Simulation summary

Ni3Sb in Pmmn by r2SCAN (remark: metallic, and in good metals electrons carry most of the heat) -> bulk over shear modulus 3.26, longitudinal sound speed 5.19 km/s, transverse sound speed 2.42 km/s, mean sound speed 2.72 km/s, Debye temperature 349 K, minimum lattice thermal conductivity 1.0 W/(m K)
hexagonal Sn3Rh6CaSi in No. 187 by r2SCAN (remark: metallic, and in good metals electrons carry most of the heat) -> bulk over shear modulus 2.37, longitudinal sound speed 5.25 km/s, transverse sound speed 2.73 km/s, mean sound speed 3.05 km/s, Debye temperature 352 K, minimum lattice thermal conductivity 0.90 W/(m K)
tetragonal InY3La12 in No. 123 by r2SCAN (remark: metallic, and in good metals electrons carry most of the heat) -> bulk over shear modulus 1.44, longitudinal sound speed 3.06 km/s, transverse sound speed 1.84 km/s, mean sound speed 2.03 km/s, Debye temperature 182 K, minimum lattice thermal conductivity 0.34 W/(m K)
δ-GeS2 in I41/acd by r²SCAN+rVV10 -> bulk over shear modulus 1.42, longitudinal sound speed 3.33 km/s, transverse sound speed 2.01 km/s, mean sound speed 2.22 km/s, Debye temperature 230 K, minimum lattice thermal conductivity 0.49 W/(m K); vs experiment: GeS2 (amorphous): Debye temperature 170 K (low-temperature limit)
cubic Mg3Si6P8 in No. 212 by r2SCAN -> bulk over shear modulus 1.65, longitudinal sound speed 6.72 km/s, transverse sound speed 3.89 km/s, mean sound speed 4.32 km/s, Debye temperature 465 K, minimum lattice thermal conductivity 1.1 W/(m K)
cubic TcTl2Cl6 in No. 225 by r²SCAN+rVV10 -> bulk over shear modulus 2.15, longitudinal sound speed 2.77 km/s, transverse sound speed 1.48 km/s, mean sound speed 1.66 km/s, Debye temperature 167 K, minimum lattice thermal conductivity 0.37 W/(m K)
La2ScIn2 in C2/m by r2SCAN (remark: metallic, and in good metals electrons carry most of the heat) -> bulk over shear modulus 2.02, longitudinal sound speed 3.73 km/s, transverse sound speed 2.04 km/s, mean sound speed 2.27 km/s, Debye temperature 215 K, minimum lattice thermal conductivity 0.44 W/(m K)
orthorhombic Cu3PtLa4 in No. 25 by r2SCAN (remark: metallic, and in good metals electrons carry most of the heat) -> bulk over shear modulus 5.34, longitudinal sound speed 3.05 km/s, transverse sound speed 1.18 km/s, mean sound speed 1.34 km/s, Debye temperature 136 K, minimum lattice thermal conductivity 0.35 W/(m K)
tetragonal Au3Ca4Sb in No. 139 by r2SCAN (remark: metallic, and in good metals electrons carry most of the heat) -> bulk over shear modulus 2.03, longitudinal sound speed 3.44 km/s, transverse sound speed 1.87 km/s, mean sound speed 2.09 km/s, Debye temperature 213 K, minimum lattice thermal conductivity 0.47 W/(m K)
triclinic C12H20N6O2 in No. 2 by r²SCAN+rVV10 -> bulk over shear modulus 2.16, longitudinal sound speed 3.78 km/s, transverse sound speed 2.02 km/s, mean sound speed 2.26 km/s, Debye temperature 335 K, minimum lattice thermal conductivity 1.1 W/(m K)
WMoTe2S2 in P-6m2 by r²SCAN+rVV10 -> bulk over shear modulus 1.44, longitudinal sound speed 3.55 km/s, transverse sound speed 2.13 km/s, mean sound speed 2.36 km/s, Debye temperature 252 K, minimum lattice thermal conductivity 0.56 W/(m K)
cubic Ni6Gd3Si2 in No. 229 by r2SCAN (remark: metallic, and in good metals electrons carry most of the heat) -> bulk over shear modulus 1.80, longitudinal sound speed 4.96 km/s, transverse sound speed 2.80 km/s, mean sound speed 3.12 km/s, Debye temperature 374 K, minimum lattice thermal conductivity 0.95 W/(m K)
rhombohedral Sr6BiFeB6O18 in No. 148 by r²SCAN+U -> bulk over shear modulus 1.90, longitudinal sound speed 5.49 km/s, transverse sound speed 3.06 km/s, mean sound speed 3.41 km/s, Debye temperature 436 K, minimum lattice thermal conductivity 1.2 W/(m K)
triclinic CuC4N10H10Cl2 in No. 2 by r²SCAN+rVV10 -> bulk over shear modulus 1.70, longitudinal sound speed 4.21 km/s, transverse sound speed 2.42 km/s, mean sound speed 2.69 km/s, Debye temperature 373 K, minimum lattice thermal conductivity 1.1 W/(m K)
RbCeMnSe3 in Cmcm by r²SCAN+rVV10 -> bulk over shear modulus 2.27, longitudinal sound speed 2.89 km/s, transverse sound speed 1.52 km/s, mean sound speed 1.70 km/s, Debye temperature 162 K, minimum lattice thermal conductivity 0.34 W/(m K)
La2AgO4 in I4/mmm by r2SCAN (remark: metallic, and in good metals electrons carry most of the heat) -> bulk over shear modulus 2.34, longitudinal sound speed 5.40 km/s, transverse sound speed 2.81 km/s, mean sound speed 3.15 km/s, Debye temperature 378 K, minimum lattice thermal conductivity 1.0 W/(m K)
TiV8W3 in P3m1 by r2SCAN (remark: metallic, and in good metals electrons carry most of the heat) -> bulk over shear modulus 2.65, longitudinal sound speed 5.87 km/s, transverse sound speed 2.94 km/s, mean sound speed 3.30 km/s, Debye temperature 406 K, minimum lattice thermal conductivity 1.1 W/(m K)
monoclinic SnK3Se3 in No. 14 by r²SCAN+rVV10 -> bulk over shear modulus 1.79, longitudinal sound speed 3.23 km/s, transverse sound speed 1.83 km/s, mean sound speed 2.04 km/s, Debye temperature 189 K, minimum lattice thermal conductivity 0.37 W/(m K)
Sr3Cu2Al7 in R-3m by r2SCAN (remark: metallic, and in good metals electrons carry most of the heat) -> bulk over shear modulus 1.36, longitudinal sound speed 5.68 km/s, transverse sound speed 3.46 km/s, mean sound speed 3.82 km/s, Debye temperature 414 K, minimum lattice thermal conductivity 0.93 W/(m K)
orthorhombic Cu2C3N3H3I2 in No. 36 by r2SCAN -> bulk over shear modulus 1.69, longitudinal sound speed 2.85 km/s, transverse sound speed 1.64 km/s, mean sound speed 1.82 km/s, Debye temperature 215 K, minimum lattice thermal conductivity 0.54 W/(m K)
orthorhombic NbCaO2N in No. 26 by r2SCAN -> bulk over shear modulus 1.69, longitudinal sound speed 7.34 km/s, transverse sound speed 4.22 km/s, mean sound speed 4.69 km/s, Debye temperature 603 K, minimum lattice thermal conductivity 1.6 W/(m K)
Ba2Zn6Si3 in P-62m by r2SCAN (remark: metallic, and in good metals electrons carry most of the heat) -> bulk over shear modulus 1.66, longitudinal sound speed 4.38 km/s, transverse sound speed 2.53 km/s, mean sound speed 2.81 km/s, Debye temperature 305 K, minimum lattice thermal conductivity 0.70 W/(m K)
Y2IrPd3Ge4 in P4mm by r2SCAN (remark: metallic, and in good metals electrons carry most of the heat) -> bulk over shear modulus 3.89, longitudinal sound speed 4.53 km/s, transverse sound speed 1.98 km/s, mean sound speed 2.24 km/s, Debye temperature 254 K, minimum lattice thermal conductivity 0.68 W/(m K)
La2Cr2C3 in C2/m by r2SCAN (remark: metallic, and in good metals electrons carry most of the heat) -> bulk over shear modulus 2.35, longitudinal sound speed 5.44 km/s, transverse sound speed 2.83 km/s, mean sound speed 3.17 km/s, Debye temperature 381 K, minimum lattice thermal conductivity 1.0 W/(m K)